DFT results

Ir3InB (Pm-3m, #221) / r²SCAN / cell volume per atom: 14.2 Å³/atom
Rb2PuHfTe4 (P2/m, #10) / r2SCAN+rVV10 / cell volume per atom: 35.4 Å³/atom
Na3Y2CrO6 (C2/m, #12) / r2SCAN+U / cell volume per atom: 12.6 Å³/atom
PdIn (Pm-3m), +1.5% biaxial strain in the (111) plane / GGA-PBEsol / cell volume per atom: 17.4 Å³/atom